Calculated properties

| Crystal | Space group | Method | Unit cell volume (Z = 1) [Å³] |
|---|---|---|---|
| trigonal PtGe2Te2I2Cl2 | P-3m1, #164 | r²SCAN+D4 | 266.9 |